First-principles data

| Compound | Space group | Functional | Result |
|---|---|---|---|
| NdMgCu4 | F-43m, No. 216 | r²SCAN | unit cell volume (Z = 4) 383.5 Å³ |
| ScInN2 | Pmma | MACE-MPA-0 (machine-learned potential) | unit cell volume 195.6 Å³; number of formula units Z 4; volume per atom 12.23 Å³ |
| orthorhombic LaAg$_{2}$Ga | Amm2 | r²SCAN | unit cell volume 350.9 Å³; number of formula units Z 4; volume per atom 21.93 Å³ |
| rhombohedral La$_{3}$EuHf$_{4}$O$_{14}$ | R$\bar{3}$m | r²SCAN | unit cell volume (hexagonal axes) 925.3 Å³; number of atoms in the cell 66 |
| monoclinic CuFeF$_{5}$ | P2/m | GGA-PBE | unit cell volume 214.9 Å³; number of atoms in the cell 14 |
| monoclinic Na$_{2}$ScInSe$_{4}$ | P2/m | r²SCAN | unit cell volume 188.8 Å³; number of formula units Z 1 |
| SnWO5 | I4mm | GGA-PBE | unit cell volume (14 atoms) 267.7 Å³ |
| tetragonal Ca$_{2}$SnTe$_{3}$ | I4/mmm | r²SCAN | unit cell volume 391.7 Å³; number of atoms in the cell 12; volume per atom 32.64 Å³ |
| Ac2InN3 | Pnma | r²SCAN | unit cell volume 431.0 Å³; number of formula units Z 4; volume per atom 17.96 Å³ |
| Ge5Si2C | P3m1 | PET-OMat-S (machine-learned potential) | unit cell volume (Z = 1) 159.2 Å³; volume per atom 19.89 Å³ |
| orthorhombic CaCoOS | Cmc2$_{1}$ | r2SCAN+rVV10 | unit cell volume (16 atoms) 262.5 Å³; volume per atom 16.41 Å³ |
| trigonal ReWTe$_{4}$ | P$\bar{3}$m1 | rev-vdW-DF2 | unit cell volume 306.9 Å³; number of atoms in the cell 12 |
| trigonal Na$_{2}$BeGeP$_{2}$ | P3m1 | DFT-LDA | unit cell volume (Z = 1) 112.0 Å³ |
| B2 ScAl | - | GGA-PBE | unit cell volume 38.54 Å³; number of formula units Z 1; volume per atom 19.27 Å³ |
| orthorhombic Tl$_{2}$Ba$_{21}$F$_{48}$ | Immm | r²SCAN | unit cell volume (Z = 2) 2762 Å³ |
| monoclinic ordered In$_{0.5}$Ga$_{0.375}$Al$_{0.125}$N | Pm | DFT-LDA | unit cell volume 208.6 Å³; number of atoms in the cell 16 |